Calculated properties

Q: What does band alignment (HSE06, as a correction to r2SCAN+rVV10) give for the (0001) surface of SbSiTe3 (space group R-3) (against: water)?
A: The band-edge margin for hydrogen production at pH 7 with the HSE06 hybrid functional is 0.11 eV, the HSE06 driving force for water oxidation at pH 7 is -0.41 eV and the limiting driving force for water splitting at pH 7 (HSE06) is -0.41 eV.